{"compound": "glassy Ti0.65Ga0.13La0.12Hf0.1O1.875", "method": "r²SCAN+rVV10", "remark": "a learned potential made the glass", "density d [g/cm³]": 5.10}
{"compound": "La2Pd2O5", "space_group": "P42/m", "system": "C on O's site, site 8k at 0.2 0.59 0.24", "method": "r²SCAN with HSE06 band edges", "unpaired-spin count for q = +2": 0.00, "unpaired-spin count for q = 0": 0.00, "unpaired-spin count for q = -1": 1}
{"compound": "PdNi2Ga", "space_group": "P4/mmm", "system": "(110) in-plane biaxial strain of +1.6%", "method": "HSEsol", "calculated E_gap [eV]": 0.00}
{"compound": "P-3m1 HfS2(0001) on a P63/mmc SrCuAs(0001) substrate", "method": "r²SCAN+rVV10", "work of separation (WoS) [J m⁻²]": 0.98, "shortest interatomic distance across the interface [angstrom]": 2.79, "interfacial dipole energy [eV]": 3.06}